Calculated properties

## a-SiYSrTiOx (Si:Y:Sr:Ti = 38:33:20:9)
hybrid DFT (HSE06) results
remark: a learned potential made the glass
computed gap with tail states: 4.878 eV

## a-Si-Al-La-Ta-O-N (cation ratio Si:Al:La:Ta = 36:31:25:8, N/(N+O) = 0.18)
DFT (r2SCAN) results
remark: a learned potential made the glass
computed gap with tail states: 3.461 eV